Calculated properties

Within DFT (r2SCAN), NaCl-type GdS is found to have an electrons per atom (filled shells, Gd 5d) of 2.2, an electrons per atom (filled shells, Gd 4f) of 7.1, a band centre from the Fermi level (filled shells, Gd 4f) of -5.97 eV, an electrons per atom (filled shells, S 3p) of 4.6 and a band centre from the Fermi level (filled shells, S 3p) of -5.28 eV.
monoclinic Ba3Ga2Al4 (space group C2/m) was studied in DFT (r2SCAN), where its electrons per atom (filled shells, Ba 5p) equals 6.0, its band centre from the Fermi level (filled shells, Ba 5p) equals -13.87 eV, its electrons per atom (filled shells, Ga 4s) equals 1.2, its band centre from the Fermi level (filled shells, Ga 4s) equals -6.42 eV, its electrons per atom (filled shells, Ga 4p) equals 2.7 and its band centre from the Fermi level (filled shells, Ga 4p) equals -2.35 eV.
Within r²SCAN+rVV10, tetragonal NaTlIn2I8 (space group I-4m2) is found to have an electrons per atom (filled shells, I 5p) of 5.3 and a band centre from the valence band top (filled shells, I 5p) of -1.13 eV.
tetragonal Hf2MnFe5B2 (space group P4/mbm) was studied in DFT (r2SCAN), where its electrons per atom (filled shells, B 2p) equals 2.8 and its band centre from the Fermi level (filled shells, B 2p) equals -3.98 eV.